Compound, Space group, Case, Method, Remark, Formation energy (EF = Eg/2) [eV]
SrMg2As2, P-3m1, "interstitial Sr, in the growth that favours it most", r2SCAN+rVV10 with HSE06 band edges, further charges may be stable, 1.67
Cu2SiSe3, Cc, "Se-site vacancy, site 4a at 0.38 0.42 0.12, in the growth that favours it most", r2SCAN with HSE06 band edges, further charges may be stable, 1.56
chalcopyrite-ordered GaSb0.5As0.5, -, "Cr incorporated on the Ga sublattice, in the growth that favours it most", r2SCAN+rVV10 with HSE06 band edges, -, 1.30
orthorhombic praseodymium borate, -, "Be incorporated on the B sublattice, in the growth that favours it most", r2SCAN with HSE06 band edges, -, 0.02
Li5TlO4, P42/nmc, "O vacancy, site 8g at 0.25 0.64 0.02, in the growth that favours it most", r2SCAN with HSE06 band edges, further charges may be stable, 0.93
scheelite-type strontium tungstate, -, "W interstitial, in the growth that favours it most", r2SCAN with HSE06 band edges, further charges may be stable, 3.26
AgZnInTe3, Cm, "Mg incorporated on the In sublattice, in the growth that favours it most", r2SCAN+rVV10 with HSE06 band edges, -, 0.07
Mg2Si2As3P, C2, "Mg vacancy, in the growth that favours it most", r2SCAN with HSE06 band edges, -, 1.94
LiTa3O8, C2/c, "Cl incorporated on the O sublattice, site 8f at 0.15 0.05 0.06, in the growth that favours it most", r2SCAN with HSE06 band edges, -, -0.19
ordered Ge0.1875Si0.8125, P1, "B incorporated on the Ge sublattice, site 1a at 0 0 0, in the growth that favours it most", r2SCAN with HSE06 band edges, -, 0.69
PbTi2O6, C2/m, "Al incorporated on the Pb sublattice, in equilibrium with the phases into which the crystal would decompose", r2SCAN with HSE06 band edges, -, 1.72
SrAl2GeO6, C2/c, "Li incorporated on the Sr sublattice, in the growth that favours it most", r2SCAN with HSE06 band edges, further charges may be stable, 1.37